Simulation summary

| crystal | space group | system | theory | result |
|---|---|---|---|---|
| WSe₂(0001) grown on InGaN₂(010) [wurtzite (10-10)] | - | - | r²SCAN+rVV10 | work of separation 0.642 J m⁻²; minimum interfacial distance 2.97 Å; interface dipole Δ -0.539 eV |
| BiAgP₂S₆ | P-1, #2 | hole carriers | HSE06+SOC | (PF/τ)_max (300 K) 7.9 ×10¹⁰ W/(m K² s); (PF/τ)_max (600 K) 13 ×10¹⁰ W/(m K² s); (PF/τ)_max (900 K) 15 ×10¹⁰ W/(m K² s) |